When AcCrSbO6 in Cc is calculated with r2SCAN+U, the electron effective mass m_e* at 24° to [101] is 5.7 m_e. When strontium digallide in P6/mmm is calculated with r2SCAN meta-GGA, the TCR at 300 K is 0.35 % per K, the ρ(77 K) is 5.0 μΩ·cm, the 8 nm wire resistivity at 300 K along the best of three axes is 39 μΩ·cm, the current-weighted electron mean free path at 300 K is 8.2 nm, the Drude relaxation time at 300 K is 12 fs and the κ_e (Wiedemann–Franz, 300 K) is 27 W/(m·K). We ran r2SCAN meta-GGA on V6IrSi in Pm-3 and found that its shortest V–V bond length is 2.35 Å, its distance between the nearest vanadium and iridium atoms is 2.64 Å and its distance between the nearest vanadium and silicon atoms is 2.64 Å. We ran HSE06 hybrid DFT on Sr2AlTaN4 in I-4 (remark: without LO-TO splitting) and found that its highest Γ-point phonon frequency is 891 1/cm. We ran r2SCAN+rVV10 on V_Zr^0 (next to 6 S) in Zr2Sn3S5Se5 in P3m1 (vs. pure elements, 45 atoms/cell) and found that its formation energy E_f is 9.44 eV. When BaCdSbF in P4/nmm is calculated with r2SCAN + SOC (remark: The undoped crystal's own electrons and holes change the coefficient by 10 μV/K or more up to 10¹⁹ per cm³ at 600 K and up to 10¹⁹ at 900 K, and the second set's often at heavier doping and lower temperature too. Those values, of which some even have their sign reversed, hang on the gap, and on giving electrons and holes the same relaxation time. r2SCAN usually makes a gap too narrow. HSE06 gives these bands a gap of 0.65 eV), the conductivity-to-relaxation-time ratio (undoped, a direction, 300 K) is 0.0024 ×10¹⁸ per Ω m s, the conductivity-to-relaxation-time ratio (undoped, a direction, 600 K) is 0.22 ×10¹⁸ per Ω m s, the conductivity-to-relaxation-time ratio (undoped, a direction, 900 K) is 1.2 ×10¹⁸ per Ω m s, the relaxation-time-normalized electrical conductivity of the undoped crystal parallel to the c axis at 300 K is 8.3e-05 ×10¹⁸ per Ω m s, the relaxation-time-normalized electrical conductivity of the undoped crystal parallel to the c axis at 600 K is 0.0053 ×10¹⁸ per Ω m s and the relaxation-time-normalized electrical conductivity of the undoped crystal parallel to the c axis at 900 K is 0.022 ×10¹⁸ per Ω m s. We ran r2SCAN meta-GGA on Y4Pd3Ge in Pmm2 and found that its imaginary dielectric function ε_2 (interband only) at 0.5 eV is 41, its imaginary dielectric function ε_2 (interband only) at 0.75 eV is 32, its imaginary dielectric function ε_2 (interband only) at 1 eV is 36, its imaginary dielectric function ε_2 (interband only) at 1.25 eV is 27, its imaginary dielectric function ε_2 (interband only) at 1.5 eV is 22 and its imaginary dielectric function ε_2 (interband only) at 2 eV is 13. When a neutral Sn vacancy in Sr3Rh4Sn13 in Pm-3n (site 2a at 0 0 0, Sn-rich) is calculated with r2SCAN meta-GGA, the formation energy E_f is -0.02 eV. We ran AM05 on NiCoGe2Si2 in R3m and found that its volume is 13.7 Å3/atom. When ScIrSe3 in P21/c (ISPIN = 1) is calculated with r2SCAN meta-GGA, the volume is 20.7 Å3/atom. We ran r2SCAN meta-GGA on V4C3 in Cmmm and found that its plasma energy is 3.90 eV, its root-mean-square Fermi velocity is 3.05 ×10⁵ m/s, its resistivity–mean free path product (ρλ) is 10.6 ×10⁻¹⁶ Ω m², its lowest Drude plasma frequency is 3.09 eV, its plasma frequency along the direction where it is highest is 4.71 eV and its resistivity × MFP along the best axis is 7.40 ×10⁻¹⁶ Ω m². When a neutral O vacancy in CsSmO2 in P63/mmc (O-rich) is calculated with r2SCAN meta-GGA, the formation energy E_f is 6.60 eV. We ran HSE06 hybrid DFT on SrPdF6 in R-3 and found that its calculated E_g^dir is 4.57 eV and its calculated band-gap energy (incl. SOC) is 4.50 eV. We ran r2SCAN+rVV10 with HSE06 band edges on N_S in Bi2Se2S in R3m and found that its (3+/-) charge transition level above the VBM is 0.33 eV and its (3+/-) charge transition level below the CBM is 0.78 eV. We ran r2SCAN+rVV10 on Ba2BiAlO6 in Fm-3m and found that its volume is 13.3 Å3/atom. We ran r2SCAN meta-GGA on Ca2Sc2Si2O in I4/mmm and found that its vibrational Helmholtz energy A_vib at 50 K is 43 meV per atom, its vibrational Helmholtz energy A_vib at 100 K is 41 meV per atom, its vibrational Helmholtz energy A_vib at 200 K is 29 meV per atom, its vibrational Helmholtz energy A_vib at 298 K is 7 meV per atom, its vibrational Helmholtz energy A_vib at 600 K is -101 meV per atom and its vibrational Helmholtz energy A_vib at 1000 K is -304 meV per atom.